TaRu3 (No. 187) by DFT-r2SCAN => maximum phonon energy 31 meV
BiAsSe3 (P21/m) by r2SCAN + spin-orbit coupling (remark: The undoped crystal's own electrons and holes change the coefficient by 10 μV/K or more up to 10¹⁹ per cm³ at 600 K and up to 10²⁰ at 900 K, and the second set's often at heavier doping and lower temperature too. Those values hang on the gap, and on giving electrons and holes the same relaxation time. r2SCAN usually makes a gap too narrow. HSE06 gives these bands a gap of 0.67 eV) => intrinsic conductivity per relaxation time σ/τ at 300 K along the least conductive axis 0.00014 ×10¹⁸ per Ω m s, intrinsic conductivity per relaxation time σ/τ at 600 K along the least conductive axis 0.024 ×10¹⁸ per Ω m s, intrinsic conductivity per relaxation time σ/τ at 900 K along the least conductive axis 0.17 ×10¹⁸ per Ω m s
CsPrCdTe3 (No. 63) by r2SCAN and r2SCAN+rVV10 => low-frequency dielectric constant 12
BaCoF5 (C2/m) by r2SCAN+U => ⟨V_Bader⟩(Ba) 22.4 Å3, ⟨V_Bader⟩(Co) 7.3 Å3, ⟨V_Bader⟩(F) 13.3 Å3
yttrium hexaboride (No. 221) by DFT-r2SCAN => DOS near EF (about ±0.2 eV) 0.118 states/eV per atom
CaLaAg2 (P4/mmm) by DFT-r2SCAN => electronic DOS at the Fermi energy 0.83 per eV per atom
CuAuSb4 (No. 14) by DFT-r2SCAN => mean atomic volume 24 A^3/atom
TaMoRu3Ir3 (P-6m2) by DFT-r2SCAN => mean atomic volume 14 A^3/atom